According to r²SCAN, EuNd₃O₄Cl₄ in Pmm2, No. 25 has a total magnetic moment without the Nd 4f contribution of 6 μB per formula unit and a net magnetisation with the 4f moments on Nd omitted of 0.32 T.
According to r²SCAN, NdCeN₂ in R3̄m, No. 166 has a total magnetic moment without the Nd 4f contribution of 0.00 μB per formula unit.